Simulation summary

We ran r²SCAN on monoclinic La2MnAlS6 [P2_1/c, #14] and found that its mean spins with what they induce (Mn) is 4 μB. We ran r²SCAN on orthorhombic CsAgAlF6 [Pnma, #62] and found that its mean spins with what they induce (Ag) is 1 μB. We ran r2SCAN+U+rVV10 on NaAgCoBr4 [I-4] and found that its mean spins with what they induce (Co) is 3 μB. When orthorhombic LiRuO4 [Cmcm, #63] is calculated with r²SCAN, the mean spins with what they induce (Ru) is 0.99 μB. We ran r2SCAN+rVV10 on Rb2TcI4Cl2 [C2/m] and found that its mean spins with what they induce (Tc) is 3 μB. When monoclinic NaOsH2Br8 [C2/m, #12] is calculated with r2SCAN+rVV10, the mean spins with what they induce (Os) is 3 μB. When rhombohedral Cd2PaVO6 [R3, #146] is calculated with r²SCAN, the mean spins with what they induce (V) is 2 μB. We ran r²SCAN on cubic PdSbF6 [Fm-3m, #225] and found that its mean spins with what they induce (Pd) is 1.04 μB. We ran r²SCAN on orthorhombic Sr2SmCu2GaO7 [Ima2, #46] and found that its mean spins with what they induce (Cu) is 0.63 μB. We ran r²SCAN on cubic Co3MnS4 [P-43m, #215] and found that its mean spins with what they induce (Co) is 2.52 μB and its mean spins with what they induce (Mn) is 3.56 μB. When rhombohedral KTl2V3F12 [R-3m, #166] is calculated with r2SCAN+U, the mean spins with what they induce (V) is 2 μB. We ran r2SCAN+U on monoclinic Eu2Cl5 [C2/c, #15] and found that its mean spins with what they induce (Eu) is 6.49 μB. When CuCrO2 [R-3m] is calculated with r2SCAN+U, the mean spins with what they induce (Cr) is 3 μB. When triclinic CoV3O8 [P1, #1] is calculated with r2SCAN+U, the mean spins with what they induce (Co) is 3 μB. When Rb2TlFeF6 [P21/c] is calculated with r2SCAN+U, the mean spins with what they induce (Fe) is 5 μB. We ran r2SCAN+U on huntite-type SmFe3(BO3)4 and found that its mean spins with what they induce (Fe) is 5 μB. When alpha-MnTe [P6_3/mmc, #194] is calculated with r²SCAN, the mean spins with what they induce (Mn) is 4.73 μB. When monoclinic Ag3MoI2Cl6 [C2/m, #12] is calculated with r²SCAN, the mean spins with what they induce (Mo) is 1 μB. When tetragonal CaMn(SeO4)2 [I-4m2, #119] is calculated with r2SCAN+U, the mean spins with what they induce (Mn) is 5 μB. When tetragonal LiGdCr2O8 [I-4m2, #119] is calculated with r²SCAN, the mean spins with what they induce (Gd) is 7 μB. When rhombohedral Li2MgNiF6 [R3, #146] is calculated with r2SCAN+U, the mean spins with what they induce (Ni) is 2 μB. When monoclinic C12H14CuN4O5 [C2, #5] is calculated with r2SCAN+rVV10, the mean spins with what they induce (Cu) is 1 μB. When monoclinic KCrGeSe3 [P2_1/m, #11] is calculated with r2SCAN+rVV10, the mean spins with what they induce (Cr) is 3 μB. When monoclinic NiRuSe4 [P2_1/c, #14] is calculated with r²SCAN, the mean spins with what they induce (Ni) is 1.72 μB. We ran r2SCAN+U on triclinic CsNiCr2O8 [P-1, #2] and found that its mean spins with what they induce (Ni) is 1 μB. We ran r2SCAN+U on rhombohedral MnPtF6 [R-3, #148] and found that its mean spins with what they induce (Mn) is 5 μB. We ran r²SCAN on orthorhombic VFeCu [Cmcm, #63] and found that its mean spins with what they induce (V) is 1.76 μB and its mean spins with what they induce (Fe) is 2.2 μB. We ran r²SCAN on tetragonal La5RuAg4 [P4/mmm, #123] and found that its mean spins with what they induce (Ru) is 0.41 μB. We ran r²SCAN on orthorhombic MgZrTi [Cmcm, #63] (remark: The state that began with all its spins parallel has lost its moments, and lies 5.9 meV per spin above this order in r2SCAN, which is far less than parallel spins do in the model. So its spins don't follow the model, and none of these values can be relied on) and found that its mean spins with what they induce (Ti) is 0.47 μB.